{"compound": "bismuth magnesium titanate", "space_group": "R3", "method": "r2SCAN+rVV10", "unit-cell volume (hexagonal axes, 30 atoms) [Å³]": 372.0}
{"compound": "FrPmSe2", "space_group": "R-3m", "method": "r2SCAN+rVV10", "cell volume (hexagonal axes, 12 atoms) [Å³]": 413.8}
{"compound": "Rb2Sn2SbBi", "space_group": "Cm", "method": "HSE06", "volume of the unit cell (12 atoms) [Å³]": 481.1}
{"compound": "CGe13Si2", "space_group": "P3m1", "method": "GFN1-xTB (tight binding)", "unit cell volume [Å³]": 361.2, "number of formula units Z": 1}
{"compound": "lead(II) oxide", "space_group": "Fm-3m", "method": "r²SCAN", "conventional cell volume [Å³]": 142.2, "number of atoms in the cell": 8}
{"compound": "GdZrSb", "space_group": "I4/mmm", "method": "r²SCAN", "volume of the unit cell (12 atoms) [Å³]": 310.7, "volume per atom [Å³]": 25.89}
{"compound": "orthorhombic silicon phosphide", "space_group": "Cmc21", "method": "vdW-DF-cx", "unit cell volume (48 atoms) [Å³]": 967.2}
{"compound": "La2Al2S", "space_group": "C2/m", "method": "r²SCAN", "cell volume V [Å³]": 257.8, "number of atoms in the cell": 10}
{"compound": "Y3AgZn2", "space_group": "P4/mmm", "method": "r2SCAN+D3(BJ)-ATM", "unit cell volume [Å³]": 136.1, "number of atoms in the cell": 6}
{"compound": "Ta2Nb4AsP5", "space_group": "Imm2", "method": "r²SCAN", "unit-cell volume [Å³]": 387.6, "number of atoms in the cell": 24, "volume per atom [Å³]": 16.15}
{"compound": "Ca3Mg3In2Ga", "space_group": "P-62m", "method": "PBEsol", "conventional cell volume [Å³]": 230.6, "number of atoms in the cell": 9}
{"compound": "Ni5HfO4(BO3)2", "space_group": "Pnma", "method": "r2SCAN+U", "cell volume V (72 atoms) [Å³]": 703.4, "volume per atom [Å³]": 9.770}
{"compound": "FeCo", "space_group": "Pnma", "method": "HISS", "unit cell volume [Å³]": 98.84, "number of formula units Z": 4}
{"compound": "half-Heusler ScNiBi", "method": "PET-OMAD-S (machine-learned potential)", "unit cell volume [Å³]": 234.2, "number of atoms in the cell": 12, "volume per atom [Å³]": 19.52}
{"compound": "Sr-åkermanite (Sr2MgSi2O7)", "space_group": "P-421m", "method": "revTPSS", "volume of the conventional unit cell [Å³]": 335.3, "number of atoms in the cell": 24}
{"compound": "La2Cu2Al", "space_group": "Immm", "method": "r²SCAN", "conventional cell volume [Å³]": 224.8, "number of atoms in the cell": 10, "volume per atom [Å³]": 22.48}
{"compound": "Ba2PtIrSb2", "space_group": "P-6m2", "method": "PBEsol", "unit-cell volume [Å³]": 171.1, "number of formula units Z": 1}
{"compound": "HfNF", "space_group": "F-43m", "method": "PBE", "conventional cell volume [Å³]": 138.2, "number of atoms in the cell": 12, "volume per atom [Å³]": 11.52}
{"compound": "HfNbN2", "space_group": "Imma", "method": "PET-OMat-S (machine-learned potential)", "volume of the conventional unit cell (Z = 8) [Å³]": 363.3}
{"compound": "ZrVC2", "space_group": "P4/mmm", "method": "r²SCAN", "conventional cell volume [Å³]": 44.39, "number of atoms in the cell": 4}
{"compound": "ZnN6", "space_group": "C2", "method": "PET-MAD-S 1.6 (machine-learned potential)", "unit-cell volume (28 atoms) [Å³]": 402.9, "volume per atom [Å³]": 14.39}
{"compound": "Sc3SbSTe5", "space_group": "R3m", "method": "rev-vdW-DF2", "cell volume V (hexagonal axes, 30 atoms) [Å³]": 868.3, "volume per atom [Å³]": 28.94}
{"compound": "MgIr2ZnGa2", "space_group": "P-3m1", "method": "PET-MAD-S 1.6 (machine-learned potential)", "unit cell volume (6 atoms) [Å³]": 85.91}
{"compound": "Y3PtAg2", "space_group": "P4/mmm", "method": "PBEsol", "unit cell volume [Å³]": 132.8, "number of atoms in the cell": 6, "volume per atom [Å³]": 22.13}